hexagonal Zr5Sb3As in P63/mcm, #193 | PBEsol, quasi-harmonic to first order | mean linear thermal expansion from 300 to 1000 K by PBEsol: 10.9 10⁻⁶/K | mean linear thermal expansion at 300 K by PBEsol: 10.4 10⁻⁶/K | mean Grüneisen parameter at 300 K by PBEsol: 1.95 | thermal pressure coefficient at 300 K by PBEsol: 3.78 MPa/K